First-principles data

Within PBEsol, ZrRe2Pd9 [P4/mmm] (remark: another spin order may be lower) is found to have a magnetic moment of 4.34 μB per formula unit.
Within r2SCAN, hexagonal Be1 C1 Ca1 [P63/mmc] is found to have a magnetic moment of 0.00 μB per formula unit.